Calculated properties

InMg3N3 (P4_1) by DFT-r2SCAN -> calculated density 4.21 g/cm^3, energy above the lowest-energy combination of other phases 21 meV per atom, cohesive energy per atom 3.79 eV per atom
ErInMgS4 (Imma) by r2SCAN shifted to the HSE06 gap -> refractive index n_a at 589 nm 2.48, refractive index at 589 nm for light polarized along b 2.52, RI at 589 nm (along c) 2.48
BaZn4 (I4/mmm) by DFT-r2SCAN -> interband imaginary permittivity ε″ at 0.5 eV 47, interband imaginary permittivity ε″ at 0.75 eV 32, interband imaginary permittivity ε″ at 1 eV 38, interband imaginary permittivity ε″ at 1.25 eV 32, interband imaginary permittivity ε″ at 1.5 eV 25, interband imaginary permittivity ε″ at 2 eV 18
C14H11N5 (P-1) by r2SCAN+rVV10 -> atomic volume 9 Å³/atom
MnRhCuAu (I-4m2) by DFT-r2SCAN -> g(E_F) 0.56 per eV per atom
Bi2CaSn2 (R-3m) by r2SCAN+rVV10 -> electric field gradient V_zz at Bi -11.3 ×10²¹ V/m², electric field gradient asymmetry η at the bismuth nucleus 0.00, absolute value of eQV_zz/h at the bismuth nucleus 116 MHz, highest zero-field quadrupole resonance frequency of the Bi nuclei 19.3 MHz
VNiSi2 (P21/m) by DFT-r2SCAN -> calculated density 5.24 g/cm^3, energy above the lowest-energy combination of other phases 240 meV per atom, cohesive energy per atom 4.95 eV per atom, density of states at the Fermi energy 0.30 per eV per atom
chalcopyrite As2CdSi (I-42d) by r2SCAN+rVV10 -> calculated density 5.09 g/cm^3, energy above the lowest-energy combination of other phases -49 meV per atom, cohesive energy per atom 3.26 eV per atom; vs experimental value: density 5.117 g/cm³ (chalcopyrite, X-ray)